DFT results

Crystal & Space group & Functional & Unit-cell volume [Å³] & Number of formula units Z \\
\hline
Zn2CdF2Br4 & I4/mmm, tetragonal & PET-MAD-S 1.6 (machine-learned potential) & 441.0 & 2 \\